Computed values

Stillinger-Weber (force field) predicts that Cd$_7$ZnSeTe$_7$ in R3m, #160 has a volume of the unit cell (hexagonal axes) of 1554 Å³ and a number of formula units Z of 3.
DFT (r2SCAN) predicts that Si$_4$P$_3$H$_7$ in P31m, #157 has a unit cell volume (Z = 1) of 303.4 Å³ and a volume per atom of 21.67 Å³.
DFT (r2SCAN) predicts that Au$_2$AgZn in P4/mmm, #123 has a cell volume of 66.16 Å³ and a number of formula units Z of 1.
DFT-PBE gives HfMn in Pm-3m, #221 a volume of the conventional unit cell of 31.94 Å³ and a number of formula units Z of 1.
DFT-PBEsol gives Na$_2$LaSbSe$_4$ in P2/m, #10 a cell volume V (8 atoms) of 212.4 Å³.
DFT (r2SCAN) gives WNi$_3$Cu$_2$ in P2$_1$/m, #11 a unit cell volume (72 atoms) of 832.3 Å³.
DFT (r2SCAN) predicts that HfWC in P3m1, #156 has a unit cell volume (Z = 1) of 41.99 Å³.
DFT-PBEsol gives Cu4SiGeS6 in Cm a unit cell volume of 420.8 Å³ and a number of formula units Z of 2.